Calculated properties

crystal, symmetry, theory, result
TlTaF6, P42/mcm, r²SCAN, unit cell volume (Z = 2) 294.4 Å³
Ga3Ir4MnY2, P-4m2, r²SCAN, unit cell volume 179.3 Å³; number of atoms in the cell 10
IrAlO3, Pc, r²SCAN, unit cell volume 788.0 Å³; number of atoms in the cell 80
AlGa3P4, P-43m, r2SCAN+rVV10, conventional cell volume 161.5 Å³; number of formula units Z 1